NaTl3Pu2Se6 (space group C2/m) | r²SCAN+rVV10 | nearest neighbours (Pu–Se): 2.81 Å | nearest neighbours (Na–Se): 2.98 Å | nearest neighbours (Tl–Se): 3.20 Å
Sc3GaTe6 (space group Cmc21) | r²SCAN+rVV10 shifted to the HSE06 gap | calculated onset above band gap: 0.38 eV | onset of direct absorption at 10 per μm: 2.11 eV | direct absorption at 589 nm: 9.9 per μm | efficiency of an ideal solar cell 0.5 μm thick by direct absorption: 22.0 %
MgZrZn (space group No. 129), +3.6% equibiaxial strain in (001), other strain components zero | PBEsol | density of states within about 0.2 eV of the Fermi level: 0.677 states/eV per atom | energy relative to the unstrained cell: 23.66 meV/atom | mean in-plane stress, positive in tension: 4.849 GPa
glassy Ge27As20Te53 | r²SCAN with HSE06's shift (remark: a learned potential made the glass; this method failed a lab check: Tauc gap, between like materials) | calculated Tauc gap: 0.523 eV